| compound | symmetry | method | remark | energy relative to the P21/m order [meV/atom] |
|---|---|---|---|---|
| SbSeCl | Cm, no. 8 | LDA | doubtful: it includes the strain energy of another functional's geometry | -3.617 |